trigonal MgO₂H₂(0001) deposited on trigonal BaMg₂Bi₂(0001), fit 2; r²SCAN+rVV10; work of separation: 0.505 J/m²; shortest distance across: 2.07 Å; interface dipole: -2.55 eV
Nb₂Si (Pnma, #62); DFT (r2SCAN); states at the Fermi level per eV per atom of its element (Nb 4d): 0.47; states at the Fermi level per eV per atom of its element (Si 3p): 0.062
Sr2Zn3O5 (Immm); DFT (r2SCAN); lowest optical phonon at the zone centre (negative if imaginary): -27.45 cm⁻¹
CuZr₄ (I4/m, #87); DFT (r2SCAN); resistivity times mean free path along worst axis: 14.9 ×10⁻¹⁶ Ω m²
Ba2InF7 (P21/c); hybrid DFT (HSE06); electronic permittivity: 2.32; refractive index: 1.52; birefringence: 0.009; reflectance below the gap: 0.043; electronic polarisability: 11.7 Å³ per formula unit
In₂AsP (P4̄m2, #115), substitutional carbon on the arsenic site (C_As); r²SCAN+rVV10 with HSE06 band edges; transition level above valence band (0/-1): 0.02 eV; transition level below conduction band (0/-1): 0.86 eV
Fe₃NbV₂P₆O₂₄ (R3, #146); r²SCAN+U; elastic constant (C11): 237 GPa; elastic constant (C12): 112 GPa; elastic constant (C13): 92.3 GPa; elastic constant (C33): 185 GPa; elastic constant (C44): 64.3 GPa; elastic constant (C14): 1.1 GPa
Co₅₆Fe₂₂Nb₁₇B₅ glass; DFT (r2SCAN) (remark: a learned potential made the glass); density: 8.489 g/cm³; mean coordination: 12.473; mean bond length: 2.581 Å; formation energy: 0.052 eV/atom
2H-MoSe2 (P63/mmc), self-trapped electron; r²SCAN+rVV10 (remark: The perfect crystal gains by a distortion that a defect or a carrier set off in another calculation, so it is probably unstable at 0 K, and these numbers are for the undistorted form; no self-trapped carrier was found); trapping energy: 0.00 eV
MgCu₂GeTe₄ (I4̄2m, #121); HSE06 + spin-orbit coupling; undoped Seebeck coefficient with scattering by density of states (600 K): -133 μV/K; undoped Seebeck coefficient with scattering by density of states (900 K): -35 μV/K
V₃TlO₈ (P2₁/m, #11); DFT (r2SCAN); static dielectric constant: 22.2
GaCaB₃O₇ (Cmme, #67); DFT (r2SCAN); gap slope with pressure: 24.7 meV/GPa; calculated gap slope with log volume: -4.70 eV; calculated least direct gap slope with log volume: -4.52 eV; hydrostatic bulk modulus: 190 GPa
Ga₄AgIr₃La₂ (P4̄m2, #115); DFT (r2SCAN); width of hyperbolic range: 0.00 eV; mean interband ε2 from 800 to 2500 nm: 37
ZnSc₂As (Amm2, #38); DFT (r2SCAN); wavelength (dip in reflectance): 630 nm; reflectance (dip in reflectance): 33 %
CuMgAs (P4/nmm, #129); r²SCAN + spin-orbit coupling (remark: The undoped crystal's own electrons and holes change the coefficient by 10 μV/K or more up to 10¹⁹ per cm³ at 300 K, up to 10²⁰ at 600 K and up to 10²⁰ at 900 K, and the second set's often at heavier doping and lower temperature too. Those values hang on the gap, and on giving electrons and holes the same relaxation time. r2SCAN usually makes a gap too narrow. HSE06 gives these bands a gap of 0.16 eV); undoped conductivity over relaxation time (300 K): 0.48 ×10¹⁸ per Ω m s; undoped conductivity over relaxation time (600 K): 3.2 ×10¹⁸ per Ω m s; undoped conductivity over relaxation time (900 K): 7.7 ×10¹⁸ per Ω m s
Hg2(AsO4)F (C2/c), interstitial F; r²SCAN with HSE06 band edges (remark: further charges may be stable); unpaired electrons (charge 0): 1; unpaired electrons (charge -1): 0.00
Ga₂Ca₅As₆ (Pbam, #55), interstitial hydrogen (Hᵢ); r²SCAN with HSE06 band edges (remark: further charges may be stable); transition level above valence band (+1/-1): 0.23 eV; transition level below conduction band (+1/-1): 0.47 eV
Sc2HfZrAs4 (P2/m); DFT (r2SCAN); field gradient Vzz (Hf): -2.83 ×10²¹ V/m²; field gradient's asymmetry (Hf): 0.13; quadrupole coupling size (Hf): 230 MHz; highest NQR line (Hf): 49.3 MHz; field gradient Vzz (Zr): -1.16 ×10²¹ V/m²; field gradient's asymmetry (Zr): 0.17
FeAgO₄ (P1̄, #2); r²SCAN+U (remark: without LO-TO splitting); highest zone-center phonon: 1235 cm⁻¹
Au₂Sr₆N (P2₁/c, #14); DFT (r2SCAN); field gradient Vzz (N): 0.83 ×10²¹ V/m²; field gradient's asymmetry (N): 0.93; quadrupole coupling size (N): 0.410 MHz; highest NQR line (N): 0.402 MHz
Ni₂Th₂Te (C2/m, #12); DFT (r2SCAN); resistivity times mean free path along worst axis: 79.5 ×10⁻¹⁶ Ω m²
YPt3As (I4mm); hybrid DFT (HSE06); calculated band gap: 0.00 eV
Cs2RbNpO5 (Immm); hybrid DFT (HSE06); calculated band gap: 3.03 eV
Al₂SrBa₂N₄ (Pnna, #52); DFT (r2SCAN); formation energy: -1.14 eV per atom
Ba2ZrF8 (Pnma); Boltzmann equation in r²SCAN; share of the lattice thermal conductivity that is tunnelling between modes at 300 K by the Boltzmann equation in r2SCAN: 35.76 %; ratio of the best direction's lattice thermal conductivity to the worst's at 300 K by the Boltzmann equation in r2SCAN: 1.57; lattice thermal conductivity in its worst direction at 300 K by the Boltzmann equation in r2SCAN: 0.88 W/(m K); mean width of the phonons, as a share of their frequency, at 300 K by the Boltzmann equation in r2SCAN: 5.53 %; mean lattice thermal conductivity in r2SCAN at 300 K: 1.18 W/(m K)
TiBa₄P₄ (P4̄3n, #218), for T = 600 K; r²SCAN+rVV10; median free path (heat carriers): 51 nm; median speed (heat carriers): 2.0 km/s; median lifetime (heat carriers): 20 ps
Cu₃Rb₂KP₂ (R3̄m, #166); DFT (r2SCAN); density: 3.811 g/cm³; mean distance to the nearest neighbour: 2.711 Å; lattice constant a: 5.903 Å; lattice constant c: 20.04 Å; mean distance from the Rb site to its 14 nearest neighbours: 3.528 Å
Th₂Te₃F₂ (R3m, #160); DFT (r2SCAN); bulk modulus: 32 GPa
K₅AtCl₄ (R3̄m, #166); r²SCAN shifted to the HSE06 gap + spin-orbit coupling; refractive index at 589 nm (across c): 1.67; refractive index at 589 nm (along c): 1.68
Pb₃MgS₂Se₂ (R3̄m, #166); DFT (r2SCAN); lattice constant a: 4.142 Å; lattice constant c: 41.52 Å; density: 7.008 g/cm³; mean distance to the nearest neighbour: 2.920 Å
TiTaC₂ (Pmmn, #59); DFT (PBEsol); phonon-limited resistivity at 300 K: 13.9 μΩ cm
GeS2 (P21/c); r²SCAN+rVV10; bulk modulus: 17 GPa; vs experiment: GeS2 (amorphous): bulk modulus = 13.5 GPa